Computed values

formula & symmetry & system & theory & result \\
\hline
LaDySi & No. 62 & - & r2SCAN & volumetric mass density 6.55 g/cc; energy above the convex hull of competing phases -5 meV per atom; Fermi-level density of states 0.41 per eV per atom \\
Ni3Fe2GeO8 & R3m & - & r²SCAN+U & magnetic moment per atom 0.4 Bohr magnetons per atom \\
BeZn$_2$S$_3$ & No. 156 & ε$_{biax}$ = +2% in the (10$\bar{1}$0) plane & GLLB-SC & electron effective mass 0.24 m_0 \\
KFe$_3$TiO$_7$ & No. 149 & - & r²SCAN+U & V/N 13 Å³ per atom \\